Crystal; Space group; Case; Functional; Remark; Result
CSi₇; P3m1; -; WC; -; ΔEf 0.2 eV atom⁻¹
Au₃AgCs₄; P4/mmm; -; r²SCAN; -; volume 40 Å³/atom
FeLa₃Sb₆; C222; -; r²SCAN; -; net spin moment 0.0 μB per atom
TaWCSi; P3m1; -; PET-MAD-S 1.6 (machine-learned potential); -; ΔEf -0.3 eV atom⁻¹
CoSeCl; Pmmn; -; r²SCAN+rVV10; the magnetic order is undecided; "maximum local moment m_max 0.17 μB; Js 0.00 T; unsigned degree of spin polarisation at EF 0.0 %; energy by which FM order is favored over the best competing order -1 meV per magnetic atom"
AlGa₂P₃; P3m1; +2.4% uniaxial strain along [1-100]; GGA-PBE; -; "energy relative to the unstrained structure 4.769 meV per atom; tension-positive uniaxial stress 3.016 GPa"
P-doped MoS₂ (10^17.85 cm⁻³) grown at 680 °C with an anion share of 0.75; -; -; VASP (PBEsol); -; "log10 of the free hole concentration p in cm⁻³ 17.52; log10 of the solubility limit in cm⁻³ 17.21; dopant supersaturation 0.128 eV"
V₃CN; C2/m; -; r²SCAN; -; volume 10 Å³/atom